Simulation summary

VGe (P213, no. 198) by r²SCAN → real part of the relative permittivity at 633 nm 5.7, imaginary part of the relative permittivity at 633 nm 18
Y4BiAsTe2 (P2/m, no. 10) by r2SCAN+rVV10 → real part of the relative permittivity at 633 nm 6.4, imaginary part of the relative permittivity at 633 nm 5.0